DFT results

Ti4GeSi3 in P2_1/m, monoclinic | DFT-r2SCAN | 1D u_rms(Ti) at 298 K: 0.063 angstrom | 1D u_rms(Ge) at 298 K: 0.063 angstrom | 1D u_rms(Si) at 298 K: 0.065 angstrom